| crystal | space group | theory | calculated band gap [eV] |
|---|---|---|---|
| Li2 O9 Yb8 | R-3m | HSE06 hybrid DFT | 0.7 |